{"compound": "Ag1 Ir1 O6 Te1", "space_group": "P-31c, no. 163", "system": "calculated at 300 K", "method": "r2SCAN", "ω at 50% κph accumulation (100 nm grains) [cm^-1]": 61, "ω at 90% κph accumulation (100 nm grains) [cm^-1]": 167}